Calculated properties

ordered Hf₀.₅Zr₀.₅O₂ (Pc, no. 7), complex of La incorporated on the Zr sublattice and Si incorporated on the Hf sublattice, ordered alloy | HSE06 (remark: the host may rearrange around La_Zr–Si_Hf(+1)) | transition level above valence band (+1/0) 0.90 eV | transition level below conduction band (+1/0) 4.69 eV
KAsF6 (R-3m), Ge on As's site | DD-RSH-CAM (remark: further charges may be stable) | transition level above valence band (+1/0) 4.27 eV | transition level below conduction band (+1/0) 8.95 eV | transition level above valence band (0/-1) 5.31 eV | transition level below conduction band (0/-1) 7.90 eV
monoclinic Ga₂O₃, complex of Ca incorporated on the Ga sublattice and Hf incorporated on the Ga sublattice | r2SCAN | transition level above valence band (+1/0) -0.09 eV
CaBi2O4 (C2/c), Sn on Bi's site, site 8f at 0.08 0.26 0.99 | HSE06 | transition level above valence band (+1/0) 1.77 eV | transition level below conduction band (+1/0) 1.90 eV | transition level above valence band (0/-1) 1.88 eV | transition level below conduction band (0/-1) 1.79 eV
ordered Mg₀.₅Zn₀.₅O (R3̄m, no. 166), Zn antisite on the Mg site | r²SCAN with HSE06 band edges | transition level above valence band (+1/0) 0.59 eV | transition level below conduction band (+1/0) 3.88 eV
H6 Li1 N3 Na2 (P4₂/m, no. 84), vanadium incorporated on the Li sublattice | HSE06 (remark: further charges may be stable) | transition level above valence band (+3/+2) 0.48 eV | transition level below conduction band (+3/+2) 3.51 eV | transition level above valence band (+2/+1) 2.61 eV | transition level below conduction band (+2/+1) 1.37 eV | transition level above valence band (+1/0) 3.96 eV | transition level below conduction band (+1/0) 0.03 eV
kesterite Ag₂ZnGeS₄ (I4̄, no. 82), S-site vacancy | r²SCAN with HSE06 band edges | transition level above valence band (+2/+1) 0.58 eV | transition level below conduction band (+2/+1) 1.58 eV | transition level above valence band (+1/0) 0.65 eV | transition level below conduction band (+1/0) 1.51 eV
15R-SiC, C-site vacancy, Wyckoff site 3a, x = 0, y = 0, z = 0.32 | DD-RSH-CAM | transition level above valence band (+2/+1) 1.80 eV | transition level below conduction band (+2/+1) 1.27 eV | transition level above valence band (+1/0) 1.92 eV | transition level below conduction band (+1/0) 1.15 eV | transition level above valence band (0/-1) 2.98 eV | transition level below conduction band (0/-1) 0.09 eV
BaHf(PO4)2 (C2/m), N on O's site, site 8j at 0.03 0.26 0.31 | r²SCAN with HSE06 band edges | transition level above valence band (+1/0) 1.39 eV | transition level below conduction band (+1/0) 5.44 eV | transition level above valence band (0/-1) 2.52 eV | transition level below conduction band (0/-1) 4.30 eV
molybdenite (MoS₂) (P6₃/mmc, no. 194), Cl incorporated on the S sublattice | HSE06 | transition level above valence band (+1/0) 0.89 eV | transition level below conduction band (+1/0) 0.55 eV
Be1 Te2 Zn1 (Pmn2₁, no. 31), Te antisite on the Zn site | r²SCAN+rVV10 with HSE06 band edges | transition level above valence band (+2/+1) 0.06 eV | transition level below conduction band (+2/+1) 2.51 eV | transition level above valence band (+1/0) 0.42 eV | transition level below conduction band (+1/0) 2.15 eV | transition level above valence band (0/-1) 1.32 eV | transition level below conduction band (0/-1) 1.25 eV
Cu3In2GaSe6 (C2), In on Cu's site, site 2b at 0 0.25 0.5 | r²SCAN with HSE06 band edges (remark: further charges may be stable) | transition level above valence band (+2/+1) 0.92 eV | transition level below conduction band (+2/+1) 0.03 eV | transition level above valence band (+1/0) 0.94 eV | transition level below conduction band (+1/0) 0.01 eV